First-principles data

When C7BrF4N [Pna21] is calculated with rVV10 (remark: doubtful), the mh* (harmonic average over directions) is 3.009 m_e.

When corundum-type Ga2O3(11−20) covered by Ni(111) is calculated with r2SCAN+rVV10 with HSE06 band edges, the ΦBn is 1.01 eV. As measured, Ni on Ga2O3 (β) has a Schottky barrier for electrons of 1.1 eV (2.8e+17 carriers per cm³, n-type, H3PO4 etched, ideality factor 1.05, I-V and C-V).

We ran r2SCAN+rVV10 on AgHoS2 [P3m1, trigonal] and found that its ρ is 6.17 g/cm³ and its energy above the convex hull of competing phases is 18 meV/atom.

When HfCuSn [P63mc] is calculated with HSE06, the average volume per atom is 18.5 Å³ per atom.

When Al8Fe4Ti [I4/mmm, tetragonal] (under 5 GPa) is calculated with r2SCAN (remark: doubtful), the total magnetic moment per atom is 0.43 Bohr magnetons per atom.

We ran r2SCAN on MgB2GeN4 [I-42m, tetragonal] (under 16 GPa) and found that its lowest optical-branch frequency at the BZ center (negative for an imaginary mode) is 336.5 cm⁻¹, its mean electronic dielectric constant ε∞ is 4.921, its mean long-wavelength refractive index is 2.218 and its ne − no is 0.097.

We ran r2SCAN on AlZn2Sr5 [I4/mcm, tetragonal] and found that its normalized volume derivative of the magnetic moment, (V/M)(dM/dV) is 0.63 and its incompressibility K is 23.7 GPa.

When SnCdEu [P6_3mc, hexagonal] is calculated with r2SCAN, the interband contribution to ε2 at 0.5 eV is 15, the interband contribution to ε2 at 0.75 eV is 15, the interband contribution to ε2 at 1 eV is 13, the interband contribution to ε2 at 1.25 eV is 11, the interband contribution to ε2 at 1.5 eV is 14 and the interband contribution to ε2 at 2 eV is 34.